First-principles data

Within r²SCAN with hybrid band edges, amorphous Mg2Y2O5 on GaN (remark: a learned potential made the glass) is found to have an E_v(GaN) - E_v(Mg2Y2O5) of 1.286 eV.
The point defect V_Hg in Cu2HgO4 [I41/a] was studied in r²SCAN with HSE06 band edges (remark: further charges may be stable), where its classical energy barrier to non-radiative electron capture by the defect in charge state +2 equals 0.01 eV.